Calculated properties

Crystal & Symmetry & Functional & RPBE E_ads(N₂, molecular) [eV] \\
\hline
TiNi₄As₂(211) surface & P4₂/mnm & RPBE & -0.44 \\
Ba₄Sb₂Te(100) surface & I4̄2d & RPBE & -0.10 \\